| crystal | symmetry | method | electron affinity EEA of the free-standing monolayer [eV] | monolayer thickness excluding van der Waals radii [Å] | layer strain upon isolation from the bulk [%] | bulk interlayer spacing [Å] | shortest distance between atoms in adjacent layers [Å] |
|---|---|---|---|---|---|---|---|
| CmI3 | R-3 | r²SCAN+rVV10 | 3.96 | 3.57 | 0.5 | 6.97 | 4.24 |